Computed values

1. tetragonal strontium tungstate: r²SCAN with HSE06 band edges p-type pinning level above the valence band edge 1.23 eV
2. Cu2HgSiTe3Se in Cm: r²SCAN+rVV10 with HSE06 band edges p-type pinning level above the valence band edge -0.20 eV, depth of the n-type pinning level below E_C 0.27 eV